C7H11N3O2S in P-1, no. 2 was studied in r²SCAN+rVV10, where its hole mass along an axis tilted 5° from [1−11] equals 1.6 m0 and its hole mass along an axis tilted 20° from [1−1−1] equals 15 m0.

SbSeCl in Pnma, no. 62 was studied in r²SCAN+rVV10, where its b-axis hole effective mass equals 1.1 m0, its hole mass parallel to the c-axis equals 5.1 m0 and its mh* (∥ a) equals 6.8 m0.